compound & theory & result \\
\hline
YMg(100)/t-ZrO2(100) & r2SCAN+rVV10 & closest atomic contact across the interface 2.25 angstrom; dipole potential step across the interface 0.811 eV \\
ZrW2(100)/calcium metaantimonate (10-12) & r2SCAN+rVV10 & closest atomic contact across the interface 1.98 angstrom; dipole potential step across the interface -0.21 eV \\
P-6m2 WC(10-11) on R3c BiFeO3(11-20) & r2SCAN+rVV10 & closest atomic contact across the interface 1.96 angstrom \\
SrNb4O6(001)/zinc gallate (100) & r2SCAN+rVV10 & closest atomic contact across the interface 2.44 angstrom; dipole potential step across the interface -5.05 eV \\
niobium(110)/arsenic telluride (201) & r2SCAN+rVV10 & closest atomic contact across the interface 2.53 angstrom; dipole potential step across the interface 0.17 eV \\
Fm-3m Pt(110) on Pnma PbCl2(001), fit 2 & r2SCAN+rVV10 & closest atomic contact across the interface 2.35 angstrom; dipole potential step across the interface 1.17 eV \\
pentatantalum trisilicide (101)/Cs2PtC2(10-10) & r2SCAN+rVV10 & closest atomic contact across the interface 2.18 angstrom; dipole potential step across the interface 3.55 eV \\
cuprous oxide (110)/Sr3SiO(100) & r2SCAN+rVV10 & closest atomic contact across the interface 2.05 angstrom \\
tetrairon nitride (110)/germanium selenide (001) & r2SCAN+rVV10 & closest atomic contact across the interface 2.40 angstrom; dipole potential step across the interface -0.36 eV \\
copper(110)/lanthanum tantalate (001) & r2SCAN+rVV10 & closest atomic contact across the interface 1.90 angstrom; dipole potential step across the interface 1.58 eV \\
titanium disilicide (010) (Cmcm)/barium triselenide (001) & r2SCAN+rVV10 & closest atomic contact across the interface 2.46 angstrom; dipole potential step across the interface -1.18 eV \\
calcium(100)/cubic cesium lead bromide (100) & r2SCAN+rVV10 & closest atomic contact across the interface 2.76 angstrom \\
titanium aluminide (001)/rhombohedral germanium telluride (11-20) & r2SCAN+rVV10 & closest atomic contact across the interface 2.48 angstrom; dipole potential step across the interface 0.12 eV \\
R-3m Bi(01-12) on Aea2 Si2CN4(100) & r2SCAN+rVV10 & closest atomic contact across the interface 2.31 angstrom; dipole potential step across the interface -1.42 eV \\
trinickel diselenide (10-11)/yttrium fluoride (010) & r2SCAN+rVV10 & closest atomic contact across the interface 2.28 angstrom; dipole potential step across the interface 0.46 eV \\
P63/mcm Y5Ge3(10-10) on R-3c AlF3(11-20) & r2SCAN+rVV10 & closest atomic contact across the interface 2.19 angstrom; dipole potential step across the interface -2.63 eV \\